First-principles data

Calculations on the AlP1−xSbx (x = 0.125)–AlP1−xSbx (x = 0.25) heterointerface on AlP0.8125Sb0.1875(001) with HSE06+SOC yield an electron barrier from the first layer into the second of 0.0716 eV, a hole barrier from the first layer into the second of -0.276 eV, a theoretical first layer's gap of 1.69 eV and a theoretical second layer's gap of 1.48 eV.

With HSE06+SOC, we obtain for Zn0.5Cd0.5Se/MgS0.375Se0.625 on Zn0.625Cd0.375Se(001) an electron barrier from the first layer into the second of 0.976 eV, a hole barrier from the first layer into the second of 1.02 eV, a theoretical first layer's gap of 1.74 eV and a theoretical second layer's gap of 3.74 eV.

With HSE06+SOC, we obtain for the GaP–Al0.5Ga0.5As0.0625P0.9375 heterointerface on GaP(001) an electron barrier from the first layer into the second of -0.301 eV, a hole barrier from the first layer into the second of 0.231 eV, a theoretical first layer's gap of 2.218 eV and a theoretical second layer's gap of 2.148 eV.

With HSE06+SOC, we obtain for the Al0.5625Ga0.4375As0.875Sb0.125–InxGa1−xP (x = 0.625) heterointerface on In0.1875Al0.8125As(001) an electron barrier from the first layer into the second of -0.432 eV, a hole barrier from the first layer into the second of 0.348 eV, a theoretical first layer's gap of 1.743 eV and a theoretical second layer's gap of 1.659 eV.

With HSE06+SOC, we obtain for In0.8125Al0.1875P/InAs0.0625P0.9375 on InP(110) an electron barrier from the first layer into the second of -0.201 eV, a hole barrier from the first layer into the second of -0.099 eV, a theoretical first layer's gap of 1.614 eV and a theoretical second layer's gap of 1.313 eV.

With a dielectric-dependent hybrid+SOC, we obtain for KTaO3/AgTaO3 on KTaO3(001) (remark: this method failed a lab check: barrier for electrons) an electron barrier from the first layer into the second of 0.149 eV.

Calculations on KTa0.5Nb0.5O3/K0.5Ag0.5NbO3 on SrTiO3(001) with a dielectric-dependent hybrid+SOC (remark: this method failed a lab check: barrier for electrons) yield an electron barrier from the first layer into the second of -0.207 eV.

With HSE06+SOC, we obtain for the In0.25Ga0.75As0.4375P0.5625–AlP heterointerface on GaAs(001) an electron barrier from the first layer into the second of -0.381 eV, a hole barrier from the first layer into the second of 0.669 eV, a theoretical first layer's gap of 1.60 eV and a theoretical second layer's gap of 1.89 eV.

Calculations on the In0.625Al0.0625Ga0.3125As–In0.9375Al0.0625As0.75P0.25 heterointerface on InP(110) with HSE06+SOC yield an electron barrier from the first layer into the second of 0.074 eV, a hole barrier from the first layer into the second of 0.009 eV, a theoretical first layer's gap of 0.648 eV and a theoretical second layer's gap of 0.731 eV.

Calculations on the InxAl1−xAs (x = 0.375)–InxAl1−xAs (x = 0.875) heterointerface on InP(001) with HSE06+SOC yield an electron barrier from the first layer into the second of -0.690 eV, a hole barrier from the first layer into the second of -0.321 eV, a theoretical first layer's gap of 1.611 eV and a theoretical second layer's gap of 0.600 eV.

With HSE06+SOC, we obtain for Al0.625Ga0.375As0.125P0.875/In0.3125Ga0.6875As0.9375P0.0625 on AlAs(001) an electron barrier from the first layer into the second of -0.196 eV, a hole barrier from the first layer into the second of -0.667 eV, a theoretical first layer's gap of 1.800 eV and a theoretical second layer's gap of 0.938 eV.

With HSE06+SOC, we obtain for the Si1−xGex (x = 0.90625)–Si1−xGex (x = 0.0625) heterointerface on Si0.375Ge0.625(001) an electron barrier from the first layer into the second of -0.674 eV, a hole barrier from the first layer into the second of 0.594 eV, a theoretical first layer's gap of 0.802 eV and a theoretical second layer's gap of 0.722 eV.

With HSE06+SOC, we obtain for Al0.0625Ga0.9375As0.5Sb0.5/In0.4375Al0.5625As on InP(001) an electron barrier from the first layer into the second of 0.0369 eV, a hole barrier from the first layer into the second of 0.667 eV, a theoretical first layer's gap of 0.824 eV and a theoretical second layer's gap of 1.53 eV.

With a dielectric-dependent hybrid+SOC, we obtain for the SrHfxTi1−xO3 (x = 0.5)–KTaO3 heterointerface on SrHf0.5Ti0.5O3(001) (remark: this method failed a lab check: barrier for electrons) an electron barrier from the first layer into the second of -0.838 eV.

Calculations on the CdxMg1−xTe (x = 0.6875)–CdTe heterointerface on CdTe(001) with HSE06+SOC yield an electron barrier from the first layer into the second of -0.274 eV, a hole barrier from the first layer into the second of -0.185 eV, a theoretical first layer's gap of 1.725 eV and a theoretical second layer's gap of 1.266 eV.

Calculations on GaAs0.75Sb0.25/In0.5Ga0.5As on InP(001) with HSE06+SOC yield an electron barrier from the first layer into the second of -0.243 eV, a hole barrier from the first layer into the second of 0.295 eV, a theoretical first layer's gap of 0.600 eV and a theoretical second layer's gap of 0.652 eV.